DFT results

Q: What does r2SCAN give for Li8V5S14 (space group P21/m)?
A: The unit cell volume is 881.8 Å³ and the number of formula units Z is 2.

Q: What does r²SCAN+U give for spherocobaltite (cobaltous carbonate)?
A: The unit cell volume (hexagonal axes, Z = 6) is 281.1 Å³.

Q: What does EAM (force field) give for CuAl7 (space group C2/m)?
A: The unit cell volume is 256.6 Å³ and the number of atoms in the cell is 16.

Q: What does BLYP give for Cr6O (space group P-31m)?
A: The unit cell volume (7 atoms) is 79.74 Å³.